First-principles data

* Al15Cu16S16SbSe16 (C2, #5): HSEsol net magnetic moment 0.00 μB/formula unit
* Cs2CrTe3O12 (R-3m): DFT (r2SCAN) net magnetic moment 0.00 μB/formula unit